MACE-MPA-0 (machine-learned potential) predicts that Pb₄SiGe₃ in R3m, No. 160 has a cell volume V (hexagonal axes) of 757.8 Å³ and a number of formula units Z of 3.
DFT-PBE gives PdTi₆I in Pm3̄, No. 200 a cell volume V of 135.9 Å³ and a number of atoms in the cell of 8.
MACE-MPA-0 (machine-learned potential) predicts that MgO in P4₂/mnm, No. 136 has a cell volume V of 101.6 Å³ and a number of formula units Z of 4.
DFT-r2SCAN predicts that Hf₄Bi₄Ba₃K₅O₂₄ in P4̄3m, No. 215 has a cell volume V (40 atoms) of 578.0 Å³.
DFT-r2SCAN predicts that NiRh6Al5 in Cmmm has a cell volume V (24 atoms) of 313.9 Å³ and a volume per atom of 13.08 Å³.
DFT-r2SCAN predicts that Sr5Ca in Cmmm has a cell volume V (12 atoms) of 651.5 Å³ and a volume per atom of 54.29 Å³.
PBE+D3(BJ) predicts that CdHgSe2 in R3m has a cell volume V (hexagonal axes) of 349.5 Å³ and a number of atoms in the cell of 12.
r2SCAN+D3(BJ) gives Ti₂Se₅S in Pm, No. 6 a cell volume V of 168.0 Å³ and a number of formula units Z of 1.
DFT-r2SCAN gives AlInV₄ in P4/mmm, No. 123 a cell volume V of 91.50 Å³ and a number of formula units Z of 1.
DFT-r2SCAN predicts that Ga₂CuAgSe₄ in I4̄2m, No. 121 has a cell volume V of 372.6 Å³ and a number of formula units Z of 2.
OFR2 gives PtRh2 in P-3m1 a cell volume V (3 atoms) of 42.28 Å³.
DFT-r2SCAN gives AlCuRh in Fmmm, No. 69 a cell volume V (24 atoms) of 379.6 Å³.